First-principles data

r²SCAN gives a pair made of an oxygen interstitial and arsenic at the silicon position in α-quartz silicon(IV) oxide (P3_221, trigonal) (remark: the host may rearrange around As_Si–O_i(-3); As_Si–O_i(-3) may not be converged) a trap level E_t − E_v (−1/−3) of 5.75 eV.
HSE06 gives Pm on Mg's site in Mg2B2O5 (P-1) (site 2i at 0.23 0.21 0.35) (remark: further charges may be stable; 4f levels left out) a trap level E_t − E_v (+1/−1) of 5.45 eV, a trap depth E_c − E_t (+1/−1) of 1.72 eV, a trap level E_t − E_v (−1/−3) of 6.43 eV and a trap depth E_c − E_t (−1/−3) of 0.75 eV.
PBE0 gives a pair made of yttrium at the zirconium position and lanthanum at the zirconium position in HfZrO4 (hafnium zirconate) (Pc, monoclinic) (ordered arrangement of the alloy atoms) (remark: the host may rearrange around La_Zr–Y_Zr(+1)) a trap level E_t − E_v (+1/0) of 1.06 eV.
HSE06 gives a barium vacancy in BaAl4O7 (Pmn2_1, orthorhombic) a trap level E_t − E_v (−1/−2) of 1.25 eV and a trap depth E_c − E_t (−1/−2) of 4.81 eV.
HSE06 predicts that nitrogen at the sulfur position in wurtzite-stannite CZGeS (Wyckoff position 2a (0, 0.68, 0.36)) (remark: further charges may be stable) has a trap level E_t − E_v (0/−1) of 0.57 eV and a trap depth E_c − E_t (0/−1) of 1.20 eV.
HSE06 predicts that lanthanum at the calcium position in SrCa(CO3)2 (Pmc2_1, orthorhombic) (remark: further charges may be stable) has a trap level E_t − E_v (+1/−1) of 5.19 eV and a trap depth E_c − E_t (+1/−1) of 1.60 eV.
HSE06 gives a hydrogen interstitial in TmMoO4F (C2/m, monoclinic) (remark: 4f levels left out) a trap level E_t − E_v (+1/0) of 3.81 eV, a trap depth E_c − E_t (+1/0) of 1.41 eV, a trap level E_t − E_v (0/−1) of 5.11 eV and a trap depth E_c − E_t (0/−1) of 0.11 eV.
r2SCAN+rVV10 with HSE06 band edges predicts that nitrogen at the tellurium position in MgCdZn2Te4 (I-42m, tetragonal) has a trap level E_t − E_v (0/−1) of 0.07 eV and a trap depth E_c − E_t (0/−1) of 2.17 eV.
r2SCAN with HSE06 band edges predicts that scandium at the zirconium position in ferroelectric orthorhombic zirconium(IV) oxide (remark: further charges may be stable) has a trap level E_t − E_v (+1/−1) of 0.94 eV and a trap depth E_c − E_t (+1/−1) of 4.56 eV.
r2SCAN with HSE06 band edges gives nitrogen at the oxygen position in powellite (calcium molybdenum oxide) (remark: further charges may be stable) a trap level E_t − E_v (+3/+1) of 1.49 eV, a trap depth E_c − E_t (+3/+1) of 3.40 eV, a trap level E_t − E_v (0/−1) of 2.27 eV and a trap depth E_c − E_t (0/−1) of 2.62 eV.
HSE06 predicts that Na on Ca's site in anhydrite (CaSO4) (Cmcm) (remark: further charges may be stable) has a trap level E_t − E_v (0/−1) of 0.62 eV and a trap depth E_c − E_t (0/−1) of 7.47 eV.
HSE06 gives a hydrogen interstitial in Ti3O3N2 (Cmcm, orthorhombic) a trap level E_t − E_v (+1/0) of 2.72 eV and a trap depth E_c − E_t (+1/0) of 0.01 eV.
DD-RSH-CAM predicts that aluminum at the hafnium position in HfOS (hafnium oxysulfide) (P2_13, cubic) (remark: further charges may be stable) has a trap level E_t − E_v (0/−1) of 0.72 eV and a trap depth E_c − E_t (0/−1) of 3.65 eV.
HSE06 predicts that Sb on Ge's site in Mg2SnGeP4 (I-4) has a trap level E_t − E_v (+1/0) of 1.76 eV, a trap depth E_c − E_t (+1/0) of 0.51 eV, a trap level E_t − E_v (0/−1) of 2.07 eV and a trap depth E_c − E_t (0/−1) of 0.20 eV.
r2SCAN with HSE06 band edges predicts that an arsenic vacancy in xenotime-type holmium(III) arsenate (remark: 4f levels left out) has a trap level E_t − E_v (+2/+1) of 1.72 eV, a trap depth E_c − E_t (+2/+1) of 4.35 eV, a trap level E_t − E_v (+1/0) of 3.13 eV and a trap depth E_c − E_t (+1/0) of 2.95 eV.
HSE06 predicts that gadolinium at the magnesium position in MgAl2S4 (magnesium thioaluminate) (R-3m, rhombohedral) (remark: 4f levels left out) has a trap level E_t − E_v (+1/−1) of 2.52 eV and a trap depth E_c − E_t (+1/−1) of 0.46 eV.
r2SCAN+rVV10 with HSE06 band edges gives Ba on Cs's site in CsTmZnTe3 (Cmcm) (remark: 4f levels left out) a trap level E_t − E_v (+1/−1) of 1.88 eV and a trap depth E_c − E_t (+1/−1) of 0.21 eV.
r²SCAN predicts that a pair made of silicon at the hafnium position and niobium at the hafnium position in monoclinic hafnium(IV) oxide (P2_1/c, monoclinic) has a trap level E_t − E_v (+2/+1) of -0.13 eV, a trap level E_t − E_v (+1/0) of 3.44 eV, a trap level E_t − E_v (0/−1) of 3.64 eV, a trap level E_t − E_v (−1/−2) of 4.07 eV and a trap level E_t − E_v (−2/−3) of 4.52 eV.
HSE06 predicts that lead at the bismuth position in Bi2Se2S (Pnma, orthorhombic) (4c site (0.01, 0.25, 0.17)) has a trap level E_t − E_v (+3/+1) of 0.25 eV, a trap depth E_c − E_t (+3/+1) of 1.28 eV, a trap level E_t − E_v (+1/−1) of 0.42 eV and a trap depth E_c − E_t (+1/−1) of 1.12 eV.
HSE06 predicts that aluminum at the tellurium position in tellurite (tellurium(IV) oxide) (remark: further charges may be stable) has a trap level E_t − E_v (0/−1) of 0.66 eV and a trap depth E_c − E_t (0/−1) of 2.63 eV.
HSE06 gives silicon at the gallium position in MgScGaO4 (Imma, orthorhombic) a trap level E_t − E_v (+1/0) of 4.73 eV and a trap depth E_c − E_t (+1/0) of 0.04 eV.
HSE06 gives indium at the cadmium position in Cd4Te3Se (Pmm2, orthorhombic) (Wyckoff position 1a (0, 0, 0)) a trap level E_t − E_v (+1/0) of 1.38 eV and a trap depth E_c − E_t (+1/0) of 0.01 eV.
DD-RSH-CAM gives phosphorus at the selenium position in BaSe3 (barium triselenide) (P-42_1m, tetragonal) (2c site (0, 0.5, 0.17)) a trap level E_t − E_v (+1/0) of 0.32 eV, a trap depth E_c − E_t (+1/0) of 1.83 eV, a trap level E_t − E_v (0/−1) of 1.13 eV and a trap depth E_c − E_t (0/−1) of 1.02 eV.
r2SCAN with HSE06 band edges predicts that nitrogen at the oxygen position in BaPr2Sc2O7 (P4_2/mnm, tetragonal) (8j site at (0.31, 0.31, 0.29)) (remark: further charges may be stable; 4f levels left out) has a trap level E_t − E_v (+3/+2) of 1.06 eV, a trap depth E_c − E_t (+3/+2) of 4.12 eV, a trap level E_t − E_v (+2/+1) of 1.41 eV, a trap depth E_c − E_t (+2/+1) of 3.77 eV, a trap level E_t − E_v (+1/0) of 1.48 eV and a trap depth E_c − E_t (+1/0) of 3.70 eV.